Calculated properties

r2SCAN run on tetragonal LaAg12 [I4/mmm] finished: stiffness coefficient c11 = 147 GPa, stiffness coefficient c12 = 57.8 GPa, stiffness coefficient c13 = 69.1 GPa, stiffness coefficient c33 = 135 GPa, stiffness coefficient c44 = 23.0 GPa, stiffness coefficient c66 = 14.9 GPa
r2SCAN+rVV10 run on monoclinic C5H5N6NaO [P2_1/c] finished: stiffness coefficient c44 = 2.6 GPa, stiffness coefficient c55 = 4.5 GPa, stiffness coefficient c66 = 11.5 GPa, stiffness coefficient c15 = 2.0 GPa, stiffness coefficient c25 = 0.6 GPa, stiffness coefficient c35 = -0.9 GPa
r2SCAN run on La3CuAg2 [P4/mmm] finished: stiffness coefficient c11 = 74.9 GPa, stiffness coefficient c12 = 41.6 GPa, stiffness coefficient c13 = 45.7 GPa, stiffness coefficient c33 = 73.8 GPa, stiffness coefficient c44 = 22.0 GPa, stiffness coefficient c66 = 21.5 GPa
r2SCAN+U run on tetragonal Cu2NiO4 [I4_1/a] finished: stiffness coefficient c16 = 21.5 GPa